First-principles data

## orthorhombic Ba$_2$AsS$_3$Cl (Pnma, #62)
r²SCAN+rVV10 results
conventional cell volume: 777.0 Å³
number of atoms in the cell: 28
volume per atom: 27.75 Å³

## RhSbO4 (I41md)
r²SCANh results
conventional cell volume: 264.7 Å³
number of formula units Z: 4

## orthorhombic TiMo$_3$S$_4$Se$_4$ (Pmm2, #25)
GFN1-xTB (tight binding) results
remark: doubtful: the cell isn't fully relaxed
conventional cell volume (12 atoms): 216.8 Å³
volume per atom: 18.07 Å³

## monoclinic tantalum vanadium boride TaV$_3$B$_4$ (Cm, #8)
PET-MAD-S 1.6 (machine-learned potential) results
conventional cell volume (Z = 2): 154.0 Å³
volume per atom: 9.628 Å³

## hexagonal Hf$_3$Mn$_3$BAs$_2$ (P$\bar{6}$2m, #189)
r²SCAN results
conventional cell volume: 136.2 Å³
number of atoms in the cell: 9

## tetragonal hafnium bismuth antimonide Hf$_4$Bi$_7$Sb (I$\bar{4}$2m, #121)
PBEsol results
conventional cell volume (24 atoms): 621.9 Å³

## trigonal silver zirconium chloride Ag$_2$ZrCl$_6$ (P$\bar{3}$1m, #162)
r²SCAN results
conventional cell volume: 219.8 Å³
number of formula units Z: 1
volume per atom: 24.42 Å³

## tetragonal lithium lead arsenide LiPbAs (P4/nmm, #129)
PET-OMAD-S+D3(BJ) (machine-learned potential) results
conventional cell volume (Z = 2): 121.7 Å³
volume per atom: 20.29 Å³

## tetragonal vanadium molybdenum oxide V$_2$MoO$_6$ (P4$_2$/mnm, #136)
r²SCAN results
conventional cell volume (Z = 2): 180.6 Å³

## monoclinic RbSbO$_2$ (C2/c, #15)
HSE06 results
conventional cell volume (Z = 4): 349.3 Å³

## ScTa2Ru (Immm)
r²SCAN results
conventional cell volume (8 atoms): 139.2 Å³

## orthorhombic SnPbCd$_8$Se$_2$Te$_8$ (Cmmm, #65)
r²SCAN results
conventional cell volume: 1124 Å³
number of atoms in the cell: 40
volume per atom: 28.11 Å³

## trigonal cadmium tin sulfide Cd$_2$SnS$_3$ (P$\bar{3}$m1, #164)
PET-OMAD-S (machine-learned potential) results
conventional cell volume (6 atoms): 125.7 Å³

## SrHfVO5 (C2/c)
r²SCAN+U results
conventional cell volume (32 atoms): 453.1 Å³
volume per atom: 14.16 Å³

## hexagonal BaAu$_3$Ag$_2$ intermetallic (P6/mmm, #191)
HSE06 results
conventional cell volume: 134.9 Å³
number of atoms in the cell: 6

## SrPdSb3 (I4mm)
HSE06 results
conventional cell volume (10 atoms): 271.6 Å³
volume per atom: 27.16 Å³

## trigonal indium gallium antimonide InGa$_5$Sb$_6$ (P3m1, #156)
PET-OMat-S+D3(BJ) (machine-learned potential) results
conventional cell volume (Z = 1): 358.3 Å³
volume per atom: 29.86 Å³

## tetragonal ordered Mg$_{0.2}$Cd$_{0.8}$Se$_{0.4}$Te$_{0.6}$ (I$\bar{4}$m2, #119)
RPBE results
conventional cell volume (20 atoms): 690.4 Å³
volume per atom: 34.52 Å³

## tetragonal copper zinc gallium sulfide CuZn$_2$GaS$_4$ (I$\bar{4}$, #82)
r²SCAN results
conventional cell volume (Z = 2): 305.0 Å³

## tetragonal Au$_3$Ag intermetallic (I4/mmm, #139)
HSE06 results
conventional cell volume (Z = 2): 140.5 Å³
volume per atom: 17.56 Å³

## tetragonal IrPtNi$_2$Al$_4$ intermetallic (I4mm, #107)
MACE-MPA-0 (machine-learned potential) results
conventional cell volume (16 atoms): 212.5 Å³

## monoclinic CaMgB$_4$O$_8$ (C2, #5)
r²SCAN results
conventional cell volume (28 atoms): 287.8 Å³

## tetragonal ZnCuTeF (P4/nmm, #129)
SCAN+rVV10 results
conventional cell volume (Z = 2): 127.4 Å³

## orthorhombic Cr$_7$C$_3$
B3LYP results
conventional cell volume (Z = 4): 448.8 Å³
volume per atom: 11.22 Å³